First-principles data

1. MnFe14Si (#65): r²SCAN states at the Fermi level 0.62 per eV per atom